Computed values

When orthorhombic Ca3HfTi2Ir3Ga3 (Imm2, #44) is calculated with TM (remark: doubtful: it includes the strain energy of another functional's geometry), the mixing enthalpy with respect to F-43m CaTiIrGa and F-43m CaHfIrGa is -0.459 meV atom⁻¹.